First-principles data

triclinic Lu6IrBr10 (No. 2) by r2SCAN+rVV10 shifted to the HSE06 gap → theoretical onset above band gap 0.05 eV, onset of direct absorption at 10 per μm 0.66 eV, direct absorption at 589 nm 7.4 per μm, efficiency of an ideal solar cell 0.5 μm thick by direct absorption 7.6 %